## ZrOs [Pm-3m], 189Os Mössbauer spectrum
r2SCAN results
Os isomer shift relative to a ¹⁸⁹Ir source: -0.95 mm/s
Os quadrupole coupling constant: 0.00 mm/s

## Fe₂RuBr₈ [C2/m]
HSE06 results
size of the largest magnetic moment inside any iron atomic sphere: 3.85 Bohr magnetons
size of the largest magnetic moment inside any ruthenium atomic sphere: 0.29 Bohr magnetons
size of the largest magnetic moment inside any bromine atomic sphere: 0.16 Bohr magnetons

## V [Pmma]
r2SCAN results
remark: elastically unstable
D_calc: 6.32 g/cm³
measured: V (bcc, Im-3m): density = 6.1 g/cm³

## AuBa/a-ZrO₂ gate stack
r2SCAN results
remark: a learned potential made the glass; this method failed a lab check: effective work function on HfO₂
EWF: 3.55 eV

## Sc₅Co₄Ga [P4/mmm], (110) facet, 6.6 Å film
HSEsol results
remark: doubtful: it includes the strain energy of another functional's geometry
surface energy: 1.80 J m⁻²

## amorphous Si₂₈.₈Al₁₃O₂₀.₄N₃₇.₈
r²SCAN+rVV10 results
remark: a learned potential made the glass
electronic dielectric constant: 3.60
total static dielectric constant: 8.41

## BaTa3O8 [C2/m], on the lattice of BaV3O8
PBEsol results
mean density of states in a window of roughly ±0.4 eV centred on EF: 0.278 states/eV per atom

## Ti2SiGe3 [Pm]
PET-OMat-S (machine-learned potential) results
mean atomic volume: 15.9 Å³/atom

## Ru3AlGe2 [P4/mmm]
r2SCAN results
interband imaginary permittivity ε″ at 3 eV: 16
interband imaginary permittivity ε″ at 5 eV: 7.0

## K2CdPb [Cmcm]
r2SCAN results
electron occupation of the 6p subshell per lead atom: 3.9
centroid of the occupied Pb 6p PDOS (E_VBM = 0): -1.10 eV

## Ca2PdZn3Ga4 [P-4m2]
r2SCAN results
minimum zinc–gallium bond distance d_min: 2.46 angstrom
minimum palladium–gallium bond distance d_min: 2.52 angstrom
minimum calcium–zinc bond distance d_min: 3.22 angstrom

## Tl₂AgAlCl₆ [P-3m1]
r²SCAN+rVV10 results
mean atomic volume: 26.4 Å³/atom

## AgInSeS [Cc], mobile holes (h⁺)
r²SCAN + SOC results
remark: The undoped crystal's own electrons and holes change the coefficient by 10 μV/K or more up to 10¹⁹ per cm³ at 900 K, and the second set's often at heavier doping and lower temperature too. Those values, of which some even have their sign reversed, hang on the gap, and on giving electrons and holes the same relaxation time. r2SCAN usually makes a gap too narrow. HSE06 gives these bands a gap of 1.22 eV
Seebeck coefficient at 600 K and a carrier concentration of 1e+18 cm⁻³: 616 μV K⁻¹
Seebeck coefficient at 600 K and a carrier concentration of 1e+19 cm⁻³: 430 μV K⁻¹
Seebeck coefficient at 600 K and a carrier concentration of 1e+20 cm⁻³: 251 μV K⁻¹
Seebeck coefficient at 600 K and a carrier concentration of 1e+21 cm⁻³: 119 μV K⁻¹

## TiMo₂Pt [Ama2]
LAK results
remark: doubtful: it includes the strain energy of another functional's geometry
ΔHf: -0.37 eV per atom

## η-Cu2In [P63/mmc]
r2SCAN results
unscreened Drude plasma frequency ħω_p: 7.61 eV
lowest principal unscreened plasma frequency: 6.76 eV
lowest plasmon energy: 12.65 eV
localized surface plasmon resonance quality factor −ε1/ε2 at 633 nm: 0.17
solar absorptance at zero transmittance: 29 %
light transmittance τv of a 10 nm layer: 14 %

## Fm-3m Pt(111) on Pna21 MgGeN2(100)
r²SCAN+rVV10 results
remark: this method failed a lab check: work of separation
work of separation (WoS): 2.53 J m⁻²

## C₁₂H₁₃NO₈ [P-1]
r²SCAN+rVV10 results
electron effective mass: 6.20 m_0

## HfCuIn₂ [P4/mmm]
r2SCAN results
interband imaginary permittivity ε″ at 3 eV: 15
interband imaginary permittivity ε″ at 5 eV: 13

## Be2ZnCdS4 [Pm]
PBEsol results
remark: doubtful
hole conductivity effective mass (directional harmonic mean): 0.825 m_0

## Sc₁₁Nb₃O₂₄ [P1], W_{Nb} center, site 1a at 0.51 0.32 0.65
r²SCAN with HSE06 band edges results
remark: further charges may be stable
donor level (+/0) above Ev: 3.55 eV

## RbMnPuO₆ [P312]
r2SCAN results
ΔHf: -2.17 eV per atom

## Ba₃EuRu₂O₉ [P6₃/mmc], at 300 K
r2SCAN results
median mean free path Λ of thermal energy carriers: 2.7 nm
median speed of heat-carrying phonons: 2.0 km/s
median relaxation time τ of the heat carriers: 1.8 ps

## Ti3FeCu2Al3 [P-62m]
r2SCAN results
mean Bader charge on titanium atoms: 1.13 e
mean Bader charge on iron atoms: -2.00 e
mean Bader charge on copper atoms: -1.44 e
mean Bader charge on aluminum atoms: 0.50 e

## Ca3Cu2Ge2 [Pbcm]
r2SCAN results
Vzz(Cu): 9.68 ×10²¹ V/m²
electric field gradient asymmetry η at the copper nucleus: 0.04
abs(CQ) for Cu: 51.5 MHz
highest nuclear quadrupole resonance frequency of copper: 25.7 MHz